rigid-ion Morse (force field) predicts that Mg₂GeSiO₆ (R3, #146) has a unit cell volume (hexagonal axes) of 287.4 Å³ and a number of formula units Z of 3.
PBEsol predicts that FrRb2Ag3Bi2 (R-3m) has a unit cell volume (hexagonal axes) of 834.9 Å³, a number of atoms in the cell of 24 and a volume per atom of 34.79 Å³.
r²SCAN gives NaIrF6 (R-3) a unit cell volume (hexagonal axes, Z = 3) of 348.0 Å³.
r²SCAN gives HfNb₃V₂N₆ (P3m1, #156) a volume of the unit cell (Z = 1) of 121.5 Å³.